Simulation summary

Sc6CO3N2 in C2/m
functional: DFT-r2SCAN
luminous transmittance T_lum for a 10 nm thin film: 91 %
hyperbolic spectral bandwidth Δ(ħω): 0.00 eV
mean imaginary dielectric constant ε₂ due to interband transitions at wavelengths of 800 to 2500 nm: 0.39

Hf3Al3C5 in P63/mmc
functional: DFT-r2SCAN
luminous transmittance T_lum for a 10 nm thin film: 51 %
hyperbolic spectral bandwidth Δ(ħω): 0.85 eV
mean imaginary dielectric constant ε₂ due to interband transitions at wavelengths of 800 to 2500 nm: 0.79

Li2PtAl2 in R-3m
functional: DFT-r2SCAN
luminous transmittance T_lum for a 10 nm thin film: 50 %
hyperbolic spectral bandwidth Δ(ħω): 0.00 eV
mean imaginary dielectric constant ε₂ due to interband transitions at wavelengths of 800 to 2500 nm: 13